Calculated properties

NiPd2Au2 [C2/m, no. 12] was studied in DFT (r2SCAN), where its total spin moment equals 1.17 μB/formula unit. Ca7MnZr8(BO3)16 [R-3, no. 148] was studied in DFT (r2SCAN) (remark: the magnetic order is undecided), where its net magnetic moment per formula unit equals 5.00 μB. Within rev-vdW-DF2, MoSBr [F-43m] is found to have a net moment of 0.00 μB/formula unit. Within r2SCAN+rVV10, TeO2 [P212121, no. 19] is found to have a total magnetic moment per formula unit of 0.00 μB. Cs3Pb2I3Cl4 [I4/mmm] was studied in r2SCAN+rVV10, where its magnetic moment equals 0.00 μB per formula unit. half-Heusler CaAuBi was studied in r2SCAN+rVV10, where its total spin moment per formula unit equals 0.00 μB. CoGe(BO3)2 [R-3, no. 148] was studied in r2SCAN+U (remark: the magnetic order is undecided), where its net moment per formula unit equals 3.0 μB. Within DFT (r2SCAN), V2O5 [Imm2, no. 44] is found to have a magnetic moment of 0.00 μB/formula unit. Within DFT (r2SCAN), Zr2InGa5 [I4/mmm, no. 139] is found to have a net moment per formula unit of 0.00 μB. Within r2SCAN+rVV10, Ti4BN2 [Cmcm, no. 63] is found to have a total spin moment of 0.00 μB per formula unit. Fe2CoZn [P4mm, no. 99] was studied in PBEsol+SOC (remark: another spin order may be lower), where its total magnetic moment equals 6.37 μB/formula unit. corundum-type Co4Nb2O9 was studied in DFT-LDA (remark: in its own antiferromagnetic order), where its total magnetic moment equals 0.00 μB per formula unit. Within r2SCAN+rVV10, Rb2HgSnSe4 [I-42m, no. 121] is found to have a net moment of 0.00 μB/formula unit. Mg3V4(PO4)6 [P-1, no. 2] was studied in r2SCAN+U, where its magnetic moment per formula unit equals 0.00 μB. Ga2GeSi2As2Se2 [C2, no. 5] was studied in r2SCANh, where its total magnetic moment per formula unit equals 0.00 μB. Mn6CoAl [P4/mmm, no. 123] was studied in mBEEF (remark: doubtful; another spin order may be lower), where its total spin moment equals 9.07 μB/formula unit. MnPdNi6 [P-6m2, no. 187] was studied in OFR2 (remark: another spin order may be lower), where its net moment equals 7.74 μB per formula unit. KW4P5 [P63/mmc, no. 194] was studied in DFT (PBE), where its net moment equals 0.00 μB per formula unit. Within DFT (r2SCAN), BaMoAsO6 [P-31c, no. 163] (remark: another spin order may be lower) is found to have a net magnetic moment per formula unit of 1.00 μB. Fe9AlGa2 [P-3m1, no. 164] was studied in HSE03 (remark: another spin order may be lower), where its net moment equals 25.37 μB/formula unit. Within DFT (r2SCAN), Ag2BiSnO6 [C2, no. 5] is found to have a magnetic moment per formula unit of 0.00 μB. Within DFT (PBE), Ti4Fe2SiP2 [Amm2, no. 38] is found to have a net moment per formula unit of 0.00 μB. Within r2SCAN+rVV10, CrSBr [Pmmn, no. 59] is found to have a total spin moment of 3.0 μB/formula unit. Within DFT (r2SCAN), Zr3Mo5N3 [P4/mmm] is found to have a magnetic moment of 0.00 μB per formula unit. Within DFT (PBEsol), Fe2PtNi5 [Cmmm] (remark: another spin order may be lower) is found to have a magnetic moment of 9.34 μB/formula unit. NaSnN [P63mc] was studied in r2SCAN+rVV10, where its total spin moment per formula unit equals 0.00 μB. Hf2Te [P4/nmm, no. 129] was studied in r2SCAN+rVV10, where its net moment equals 0.00 μB/formula unit. PbRuO3 [Imma, no. 74] was studied in DFT-LDA, where its total magnetic moment equals 0.86 μB per formula unit. Within DFT (r2SCAN), Y2Ni3PtGe4 [P-4m2] is found to have a total magnetic moment per formula unit of 0.78 μB. BaCu2Ga [R-3m, no. 166] was studied in DFT (r2SCAN), where its net moment per formula unit equals 0.00 μB. Within DFT (r2SCAN), Bi2Ni3Mn2O12 [R3, no. 146] is found to have a net moment per formula unit of 8.00 μB. TaNi7 [C2/m] was studied in DFT (PBEsol), where its total magnetic moment per formula unit equals 0.33 μB.